Calculated properties

Q: What does DFT (PBEsol) give for Te [P3121] (at 2 GPa)?
A: The bulk modulus is 51 GPa.
In experiments on Te (trigonal, P3121) at ambient pressure, the bulk modulus is 22 GPa.

Task: estimate the DFT (r2SCAN) result for rhombohedral Ni3Se2 [R32].
Answer: bulk modulus 117 GPa

Task: estimate the r2SCAN+U result for Fe3Mg3O16P4 [P1].
Answer: bulk modulus 79 GPa

Q: What does r2SCAN+rVV10 give for CdZnSe2 [Pna21]?
A: The bulk modulus is 60 GPa.

Q: What does DFT (r2SCAN) give for AlFeLa3S7 [P63]?
A: The bulk modulus is 60 GPa.

Task: estimate the SevenNet-0 (machine-learned potential) result for Pd3Au8 [C2/m].
Answer: bulk modulus 143 GPa

Task: estimate the DFT (PBEsol) result for In2Ga2AsSbP2 [Pm].
Answer: bulk modulus 62 GPa

Q: What does DFT (r2SCAN) give for Mg3Si2As4 [C2/c]?
A: The bulk modulus is 58 GPa.

Q: What does r2SCAN+rVV10 give for Ag2GaSnTe4 [Fmm2]?
A: The bulk modulus is 40 GPa.

Task: estimate the DFT (r2SCAN) result for ζ-Mn2N [Pbcn].
Answer: bulk modulus 111 GPa

Q: What does DFT (r2SCAN) give for Pt4AuZn [P4/mmm]?
A: The bulk modulus is 223 GPa.

Q: What does DFT (r2SCAN) give for Y6Rh2In [Immm]?
A: The bulk modulus is 65 GPa.